{"compound": "SrAgSF", "space_group": "No. 73", "method": "r²SCAN", "density ρ [g/cm^3]": 5.33, "energy relative to the most stable decomposition products [meV per atom]": -21, "E_coh [eV/atom]": 4.39}